Simulation summary

1. LaCd₂SnGe (I4mm): PET-OMat-S (machine-learned potential) volume of the conventional unit cell (10 atoms) 255.3 Å³
2. magnesium telluride (F4̄3m): GGA-PBE volume of the conventional unit cell 274.9 Å³, number of formula units Z 4, volume per atom 34.36 Å³
3. NbRh2Pd (P4/mmm): r²SCAN volume of the conventional unit cell (4 atoms) 58.83 Å³
4. Hf₂TiO₆ (P2₁/c): r²SCAN+U volume of the conventional unit cell 412.6 Å³, number of formula units Z 4, volume per atom 11.46 Å³
5. GeBi₂Sb₂I₂ (R3̄m): r²SCAN+rVV10 volume of the conventional unit cell (hexagonal axes, Z = 3) 700.3 Å³
6. SrCaTe₄ (P4/nbm): PET-OMat-S (machine-learned potential) volume of the conventional unit cell 403.2 Å³, number of formula units Z 2, volume per atom 33.60 Å³
7. NbI5 (P-1): r²SCAN+rVV10 volume of the conventional unit cell 462.0 Å³, number of formula units Z 2
8. Li₃Al (I4/mmm): SevenNet-l3i5 (machine-learned potential) volume of the conventional unit cell (Z = 2) 134.0 Å³
9. ε-FeSi (P213): r²SCAN volume of the conventional unit cell 87.68 Å³, number of formula units Z 4
10. Na7LiO4 (Imm2): MACE-MPA-0+D3(BJ) (machine-learned potential) volume of the conventional unit cell 362.6 Å³, number of atoms in the cell 24, volume per atom 15.11 Å³
11. La₂AlGaO₆ (R3̄): r²SCAN volume of the conventional unit cell (hexagonal axes) 340.5 Å³, number of formula units Z 3
12. rutile HfO2 (P42/mnm): r²SCAN volume of the conventional unit cell (Z = 2) 74.38 Å³, volume per atom 12.40 Å³
13. Mg₂Ga₄Ge (I4/mmm): r²SCAN+rVV10 volume of the conventional unit cell 521.4 Å³, number of formula units Z 4
14. Cs₄SrMnTe₄ (I222): GGA-PBE volume of the conventional unit cell 991.2 Å³, number of atoms in the cell 20
15. tungsten triselenide (P2₁/c): GGA-PBEsol volume of the conventional unit cell (32 atoms) 703.4 Å³, volume per atom 21.98 Å³
16. Ir₂YO₆ (P3̄1m): r²SCAN volume of the conventional unit cell 112.1 Å³, number of formula units Z 1